[DFT (r2SCAN)] scandium titanium nitride (ScTi3N5) (space group Cmc21): net magnetic moment per f.u. = 0.00 μ_B
[r²SCAN+rVV10] FeNi2Cu (space group P4/mmm): net magnetic moment = 3.99 μB/formula unit
[TPSS] magnesium platinum manganese oxide (MgPtMnO4) (space group Imma) (remark: another spin order may be lower): total spin moment = 3.00 μB/formula unit
[DFT (r2SCAN)] rubidium sodium magnesium fluoride (Rb3Na2MgF9) (space group P-3m1): total magnetic moment = 2.00 μB/formula unit
[DFT-LDA] FeNi5 (space group P-62m) (remark: another spin order may be lower): magnetic moment = 5.37 μB per formula unit
[DFT (PBEsol)] NdNi4Sn intermetallic (space group Cmmm) (remark: another spin order may be lower): total magnetic moment = 3.16 μB per formula unit
[r²SCAN+rVV10] ZnGaSbTe (space group R3m): net magnetic moment per f.u. = 0.00 μ_B
[DFT (r2SCAN)] Ni2Ir3Zn3 intermetallic (space group P4/mmm): total magnetic moment = 0.00 μB per formula unit